Simulation summary

Task: estimate the r²SCAN result for the (10-10) Ni surface (space group P6_3/mmc) (outermost layer Ni, subsurface 2 Ni).
Answer: moment within spheres of topmost atoms (Ni) 0.85 μB